With r2SCAN+U, we obtain for CrNbF6 (I4/mmm) a rigidity modulus of 21 GPa and a modulus of elasticity of 56 GPa.
Calculations on zinc tetrafluoroborate (C2/c) with r2SCAN+rVV10 yield a rigidity modulus of 6.9 GPa, a modulus of elasticity of 17.5 GPa, a Poisson ratio (ν) of 0.27, a crystallographic density Dx of 3.16 g/cc, a bulk modulus of elasticity of 8.7 GPa and a Ranganathan–Ostoja-Starzewski anisotropy index of 6.0.
With r2SCAN meta-GGA, we obtain for Al7YN8 (Cm) a rigidity modulus of 93.1 GPa, a modulus of elasticity of 240 GPa, a Poisson ratio (ν) of 0.29, a crystallographic density Dx of 3.59 g/cc, a bulk modulus of elasticity of 187 GPa and a Ranganathan–Ostoja-Starzewski anisotropy index of 0.06.
With r2SCAN+rVV10, we obtain for Bi3La4N2 (C2/m) a rigidity modulus of 18.3 GPa, a modulus of elasticity of 46.2 GPa, a Poisson ratio (ν) of 0.26, a crystallographic density Dx of 7.37 g/cc, a bulk modulus of elasticity of 24.6 GPa and a Ranganathan–Ostoja-Starzewski anisotropy index of 3.7.
Calculations on Fe3MnSi4 (R3) with r2SCAN meta-GGA yield a rigidity modulus of 115 GPa and a modulus of elasticity of 292 GPa.
Calculations on AlPtBa2 (R3m) with DFT (PBEsol) yield a rigidity modulus of 3 GPa and a modulus of elasticity of 10 GPa.
Calculations on TiCaN2 (Pna2_1) with r2SCAN meta-GGA yield a rigidity modulus of 44.9 GPa, a modulus of elasticity of 119 GPa, a Poisson ratio (ν) of 0.33, a crystallographic density Dx of 3.28 g/cc, a bulk modulus of elasticity of 110 GPa and a Ranganathan–Ostoja-Starzewski anisotropy index of 1.2.
Calculations on Sc6AsS5 (C2/m) with r2SCAN meta-GGA yield a rigidity modulus of 58.8 GPa, a modulus of elasticity of 148 GPa, a Poisson ratio (ν) of 0.26, a crystallographic density Dx of 3.85 g/cc, a bulk modulus of elasticity of 103 GPa and a Ranganathan–Ostoja-Starzewski anisotropy index of 1.1.